HSE06+D3 gives AgCu3I4 (Pnma) a unit cell volume (Z = 4) of 886.4 Å³. rev-vdW-DF2 predicts that orthorhombic Sb2Se3 (Pnma) has a unit-cell volume of 547.6 Å³ and a number of atoms in the cell of 20. PBEsol gives Al3 Co2 Ni2 Pt1 (Pmm2, #25) a unit-cell volume (8 atoms) of 94.63 Å³. rev-vdW-DF2 gives N3 Sc2 Y1 (Immm, #71) a cell volume V of 149.8 Å³ and a number of formula units Z of 2. SevenNet-l3i5+D3(BJ) (machine-learned potential) gives Cu2 La1 Lu1 O4 (P-3m1, #164) a unit cell volume of 128.9 Å³, a number of atoms in the cell of 8 and a volume per atom of 16.11 Å³. r2SCAN predicts that V6MnGa (Pm-3) has a cell volume of 105.5 Å³, a number of formula units Z of 1 and a volume per atom of 13.19 Å³. r2SCAN gives Pb2 S1 Se1 (R-3m, #166) a cell volume V (hexagonal axes) of 336.3 Å³, a number of formula units Z of 3 and a volume per atom of 28.03 Å³. r2SCAN+rVV10 gives As2 Bi1 Sb1 Ti2 (Cm, #8) a unit-cell volume (Z = 2) of 236.5 Å³. PBEsol+U predicts that Cu2 Ge1 O4 (I-42m, #121) has a conventional cell volume (14 atoms) of 159.4 Å³. PBEsol gives Fe1 Ni6 Zr1 (P4/mmm, #123) a conventional cell volume (Z = 1) of 93.14 Å³. r2SCAN predicts that Ge2 Ir1 Nb2 (P4/mbm, #127) has a unit cell volume of 161.5 Å³ and a number of atoms in the cell of 10. MACE-MPA-0 (machine-learned potential) predicts that 6H-SiC (P63mc) has a volume of the unit cell (Z = 6) of 126.8 Å³. r2SCAN predicts that Cd2InSbTe2 (Imm2) has a volume of the conventional unit cell of 424.4 Å³ and a number of atoms in the cell of 12. HSEsol gives RuRh4Ga5 (P4/mmm) a unit cell volume of 131.2 Å³ and a number of formula units Z of 1. HSE06 gives CuAgCdGeTe4 (I-4) a cell volume V (16 atoms) of 489.1 Å³ and a volume per atom of 30.57 Å³. PBE+U predicts that GdTiO3Cl (C2/m) has a volume of the conventional unit cell (Z = 4) of 377.0 Å³. PBEsol predicts that C2 Ta1 Ti1 (P-4m2, #115) has a cell volume (Z = 1) of 53.24 Å³. LDA predicts that Ge2 S1 Se3 Sn2 (Pm, #6) has a unit cell volume of 185.6 Å³, a number of formula units Z of 1 and a volume per atom of 23.20 Å³. TM gives Sb2 Sc1 Ti2 Zr1 (I4mm, #107) a unit-cell volume (Z = 2) of 243.7 Å³. PET-OMAD-S (machine-learned potential) gives Al3 Au2 Ga1 (Pn-3m, #224) a volume of the conventional unit cell (12 atoms) of 218.0 Å³. r2SCAN predicts that LaNi2B2 (C2/c) has a cell volume V (20 atoms) of 262.4 Å³ and a volume per atom of 13.12 Å³. r2SCAN+D4 gives Bi1 Sc1 Te3 (R3m, #160) a cell volume (hexagonal axes) of 488.1 Å³ and a number of atoms in the cell of 15. MACE-MPA-0 (machine-learned potential) gives Al1 In1 N2 (Pmc21, #26) a unit cell volume (8 atoms) of 104.2 Å³. PBEsol predicts that B3 V1 (R-3m, #166) has a conventional cell volume (hexagonal axes, 24 atoms) of 184.3 Å³.